Simulation summary

| Compound | Space group | Functional | Result |
|---|---|---|---|
| Pb2SiC | R3m | DFT (r2SCAN) | unit cell volume (hexagonal axes, Z = 6) 522.7 Å³ |
| Au$_2$Sr$_2$Ba$_5$ | P-3m1 | DFT (r2SCAN) | volume of the unit cell (Z = 1) 479.2 Å³; volume per atom 53.25 Å³ |
| Sn$_3$ZrGeC$_3$ | R3m | DFT-PBE | unit cell volume (hexagonal axes) 459.8 Å³; number of atoms in the cell 24; volume per atom 19.16 Å³ |
| RaNiO2 | Cmcm | r²SCAN+U | cell volume V 267.4 Å³; number of atoms in the cell 16 |
| Y$_2$SeS$_2$ | Pnma | DFT (r2SCAN) | unit cell volume 454.2 Å³; number of atoms in the cell 20 |
| body-centered cubic Ba | - | DFT (r2SCAN) | conventional cell volume (2 atoms) 130.2 Å³ |
| CuAu-type GaInP$_2$ | - | DFT (LDA) | unit-cell volume (4 atoms) 88.04 Å³ |
| Co$_2$Ni$_2$O$_5$ | C2/m | r²SCAN+U | unit-cell volume 354.2 Å³; number of formula units Z 4 |
| V3S4 | P63/m | CHGNet 0.3.0 (machine-learned potential) | volume of the unit cell (14 atoms) 232.7 Å³ |
| RhCaF$_6$ | R-3m | DFT (r2SCAN) | unit-cell volume (hexagonal axes) 292.0 Å³; number of formula units Z 3 |
| CrAs$_2$Se$_6$ | R3 | rev-vdW-DF2 | unit cell volume (hexagonal axes, Z = 3) 697.6 Å³ |
| Rh$_2$BaSb$_2$ | P4/nmm | r²SCAN+rVV10 | conventional cell volume (Z = 2) 228.9 Å³; volume per atom 22.89 Å³ |
| Ge5HfN8 | R-3m | DFT-PBEsol | volume of the conventional unit cell (hexagonal axes, 42 atoms) 445.0 Å³ |
| 1T-NbS$_2$ | - | optB86b-vdW | cell volume (3 atoms) 57.09 Å³ |
| Bi$_2$BaCsO$_6$ | Fm-3m | r²SCAN+rVV10 | conventional cell volume 640.0 Å³; number of atoms in the cell 40 |
| RuZrBa$_2$O$_6$ | P4/mmm | DFT-PBEsol | conventional cell volume (10 atoms) 135.9 Å³; volume per atom 13.59 Å³ |
| Pd$_4$La$_3$Ge$_4$ | Immm | DFT (r2SCAN) | unit cell volume (22 atoms) 470.6 Å³ |
| La$_8$Sb$_2$SeS$_5$ | Fmmm | DFT (r2SCAN) | volume of the conventional unit cell 1818 Å³; number of formula units Z 4; volume per atom 28.41 Å³ |
| TiVC$_2$ | P-6m2 | DFT-PBEsol | unit cell volume 43.95 Å³; number of formula units Z 1; volume per atom 10.99 Å³ |
| VTaSiC$_3$ | P3m1 | DFT (r2SCAN) | cell volume V (6 atoms) 71.45 Å³ |
| SnZn$_2$Ti$_2$ | Cmmm | PET-OMat-S (machine-learned potential) | unit cell volume (10 atoms) 169.5 Å³ |
| K2Al4GeSiAs2 | P3m1 | r²SCAN+rVV10 | cell volume V 239.4 Å³; number of formula units Z 1 |
| KAlF4 | Ima2 | DFT (r2SCAN) | unit-cell volume (72 atoms) 986.4 Å³ |
| CuPdF4 | P21/c | r²SCAN+U | unit-cell volume 156.0 Å³; number of atoms in the cell 12; volume per atom 13.00 Å³ |